First-principles data

formula	symmetry	case	theory	remark	calculated band gap [eV]	measured
Sc2ZnAl3	R-3m	-	BEEF-vdW	-	0.00	-
C11H16O3	C2221, orthorhombic	-	HSE06 hybrid DFT	-	7.66	-
Nb3V3N	Fd-3m	-	r2SCAN meta-GGA	-	0.00	-
Sr2YAgSe4	P2/m	-	HSE06 hybrid DFT	-	1.56	-
ZrTiS4	C2/m	-	r²SCAN+rVV10	-	0.57	-
ZnIn2S4	R3m, rhombohedral	-	rev-vdW-DF2	-	0.18	ZnIn2S4 (phase not stated): band gap = 2.99 eV (single crystal, 91 K)
Cs2PdTe2	Immm, orthorhombic	-	HSE06 hybrid DFT	-	1.31	-
VRhSb	F-43m	at 7.5 GPa	HSE06 hybrid DFT	-	0.00	-
InSb2O4Br	P4/mmm, tetragonal	-	HSE06 hybrid DFT	-	1.85	-
MgB2GeN4	I-42m, tetragonal	at 16 GPa	PBEsol+D3(BJ)-ATM	-	3.03	-
Sr2MnPdO6	R-3, rhombohedral	-	HSE06 hybrid DFT	-	0.92	-
zinc-blende InP	F-43m	on the r2SCAN+rVV10 structure	HSE06 with spin-orbit coupling	-	1.38	band gap = 1.35 eV (300 K)
Pd2AuCuSn4	P-3m1, trigonal	(10-10) face, 10.7 Å film	HSE06 hybrid DFT	-	0.00	-
Li2IBr·2H2O	Pmm2	-	r²SCAN+rVV10	-	4.45	-
Eu3InO6	Cmc21, orthorhombic	-	r2SCAN meta-GGA	-	0.33	-
2H-MoTe2	P63/mmc	+1% uniaxial strain along [0001]	DFT-LDA	-	0.78	unstrained MoTe2 (P63/mmc): band gap = 1.0 eV (single crystal, resistivity versus temperature)
Ga4AsSb3	Pmm2	-	r²SCAN50	doubtful	2.78	GaAs0.25Sb0.75 (alloy, F-43m): band gap = 0.68 eV (polycrystal, 300 K, optical)
Li4AgAu3S4	C2/m, monoclinic	-	RS-DDH	-	2.31	-
Y3PTe2	C2/m, monoclinic	-	r²SCAN+rVV10	-	0.00	-
CdS	R-3	-	HSE06 hybrid DFT	-	2.30	CdS (hexagonal): band gap = 2.5 eV (direct, bulk)
YTaNi2Sn2	Pmn21, orthorhombic	-	HSE06 hybrid DFT	-	0.44	-
Cu3Sb0.625As0.375S4	I-42m	random alloy	HSE06 hybrid DFT	-	0.54	-
Y6Co4AgAu	I4/mmm, tetragonal	-	HSE06 hybrid DFT	-	0.00	-
Pb5TaSb3O15	P3m1, trigonal	-	r2SCAN meta-GGA	-	1.61	-
LiLa4AgO8	Cmmm, orthorhombic	-	HSE06 hybrid DFT	-	2.15	-
Sc6AsP4Bi	C2/m	-	HSE06 hybrid DFT	-	0.00	-
double perovskite Ba2ScNbO6	Fm-3m	-	HSE06 hybrid DFT	-	4.23	-
Ag5Cu	P4/mmm, tetragonal	(110) face, 6.0 Å film	DFT (PBEsol)	-	0.00	-
CuBiO2	C2/m, monoclinic	(010) face, 5.4 Å film	HISS	-	2.60	-
K3Ag2NiCl8	P-3m1, trigonal	-	HSE06 hybrid DFT	-	0.00	-
Y5IrSe4	I4/mmm, tetragonal	-	HSE06 hybrid DFT	-	0.00	-
K2MgH3F	Immm, orthorhombic	at 3 GPa	HSE06 hybrid DFT	-	4.86	-